With r2SCAN+rVV10, we obtain for VWNF5 (space group P4cc) a density of 4.86 g/cm³, an energy above competing phases of 179 meV/atom, a cohesive energy of 5.27 eV/atom and a states at Fermi level of 0.79 per eV per atom. With r2SCAN, we obtain for ZrTiCu2 (space group #156) a density of 7.07 g/cm³, an energy above competing phases of 57 meV/atom, a cohesive energy of 4.64 eV/atom and a states at Fermi level of 0.79 per eV per atom. With r2SCAN+rVV10, we obtain for LaNiI (space group P-3m1) a density of 6.12 g/cm³, an energy above competing phases of 31 meV/atom and a cohesive energy of 4.49 eV/atom. With r2SCAN, we obtain for Li3AuN4 (space group P-3m1) a density of 5.23 g/cm³, an energy above competing phases of 31 meV/atom, a cohesive energy of 3.73 eV/atom and a states at Fermi level of 0.24 per eV per atom. Calculations on CaAg5P (space group #129) with r2SCAN yield a density of 7.75 g/cm³, a cohesive energy of 3.16 eV/atom and a states at Fermi level of 0.172 per eV per atom. Calculations on ZrCoGa (space group #62) with PBE yield a density of 7.75 g/cm³, an energy above competing phases of 26 meV/atom, a cohesive energy of 5.15 eV/atom and a states at Fermi level of 0.71 per eV per atom. When TlBr (Pm-3m) is measured, the cohesive energy is 2.4 eV per atom. When TlBr (cubic, Pm-3m) is measured, the density is 7.56 g/cm³ (298 K). With r2SCAN+rVV10, we obtain for TlBr (thallium(I) bromide) (space group #148) a density of 6.77 g/cm³, an energy above competing phases of 57 meV/atom and a cohesive energy of 2.81 eV/atom. With r2SCAN, we obtain for Gd2Mg3Tl3 (space group #69) a density of 8.26 g/cm³, an energy above competing phases of 42 meV/atom, a cohesive energy of 2.71 eV/atom and a states at Fermi level of 0.50 per eV per atom. Calculations on PaO(IO4) (space group #4) with r2SCAN yield a density of 7.53 g/cm³, an energy above competing phases of 17 meV/atom and a cohesive energy of 5.15 eV/atom. With r2SCAN+rVV10, we obtain for Tl3InCl4 (space group #221) a density of 5.63 g/cm³ and a cohesive energy of 2.98 eV/atom. With r2SCAN, we obtain for Lu2RhAu3In2 (space group #115) a density of 13.55 g/cm³, an energy above competing phases of 71 meV/atom, a cohesive energy of 4.35 eV/atom and a states at Fermi level of 0.44 per eV per atom. With r2SCAN, we obtain for O3-potassium chromium disulfide a density of 3.16 g/cm³, an energy above competing phases of -60 meV/atom and a cohesive energy of 3.82 eV/atom. Calculations on Rh2CuPb (space group #225) with r2SCAN yield a density of 12.88 g/cm³, an energy above competing phases of 30 meV/atom, a cohesive energy of 4.42 eV/atom and a states at Fermi level of 0.40 per eV per atom. With r2SCAN, we obtain for PtTl2 (space group #140) a density of 13.90 g/cm³, a cohesive energy of 3.38 eV/atom and a states at Fermi level of 0.41 per eV per atom. With PBEsol, we obtain for Cs2SrF4 (space group #63) a density of 4.36 g/cm³. With PBEsol, we obtain for Ru2CuAl (space group I-4m2) a density of 9.347 g/cm³, a mean distance to the nearest neighbour of 2.622 Å, a lattice constant a of 3.784 Å, a lattice constant c of 7.264 Å and a mean distance from the Ru site to its 12 nearest neighbours of 2.640 Å.